Computed values

rhombohedral copper aluminum oxide (01-12)/orthorhombic barium magnesium fluoride (010) stack / r2SCAN+rVV10 / W_sep: 0.922 J m-2 / shortest film–substrate distance: 1.94 angstrom / interfacial dipole: 1.41 eV
ThVO4Br [P-1] / r2SCAN+rVV10 / net spin moment: 0.00 Bohr magnetons per atom
trigonal Na14Mg2Te9 [P-3, trigonal] / r2SCAN+rVV10 / energy above hull (E_hull): 7 meV atom⁻¹ / atomization energy per atom: 2.77 eV atom⁻¹ / theoretical density: 3.07 g/cc / formation energy with SOC: -1.084 eV atom⁻¹
tetragonal BaLaBi(100) surface [I4/mmm, tetragonal], 4.9-Å-thick slab / DFT (PBEsol) / WF: 2.47 eV